[BEEF-vdW] AlPtSr2 (No. 160): cell volume (hexagonal axes) = 413.5 Å³, number of atoms in the cell = 12, volume per atom = 34.46 Å³
[r²SCAN+rVV10] Rb2CaC2O6 (No. 166): cell volume (hexagonal axes) = 470.2 Å³, number of formula units Z = 3, volume per atom = 14.25 Å³
[PET-OMat-S (machine-learned potential)] Ir4NiCu (P3m1): cell volume (Z = 1) = 82.18 Å³
[PET-OMat-S (machine-learned potential)] IrZrAs (No. 215): cell volume (Z = 4) = 244.5 Å³, volume per atom = 20.37 Å³
[r2SCAN meta-GGA] Ir6Mo5Ta (No. 25): cell volume = 179.9 Å³, number of formula units Z = 1
[DFT (PBEsol)] TiSi3O8 (P2/m): cell volume (Z = 1) = 101.5 Å³
[GFN1-xTB (tight binding)] GeSi6C (No. 156): cell volume = 156.1 Å³, number of atoms in the cell = 8
[r²SCAN+rVV10] half-Heusler YPdBi (F-43m): cell volume = 295.0 Å³, number of formula units Z = 4
[SevenNet-l3i5 (machine-learned potential)] GeBi2Te4 (No. 119): cell volume = 478.2 Å³, number of atoms in the cell = 14
[DFT (PBE)] TiSi2 (I41/amd): cell volume (24 atoms) = 344.2 Å³, volume per atom = 14.34 Å³
[WC] CdRbPO4 (No. 82): cell volume (14 atoms) = 264.7 Å³
[r2SCAN meta-GGA] NaIF6 (R-3): cell volume (hexagonal axes, Z = 3) = 336.6 Å³